{"compound": "Ga5As2Sb3", "space_group": "R3m", "method": "PET-OMAD-S (machine-learned potential)", "unit cell volume (hexagonal axes, 30 atoms) [Å³]": 785.2}
{"compound": "CsLaSTe", "space_group": "R3m", "method": "DFT (r2SCAN)", "unit cell volume (hexagonal axes) [Å³]": 455.4, "number of formula units Z": 3}